{"compound": "h-BN-type magnesium monoxide", "method": "PET-OMat-S (machine-learned potential)", "conventional cell volume [Å³]": 45.55, "number of formula units Z": 2, "volume per atom [Å³]": 11.39}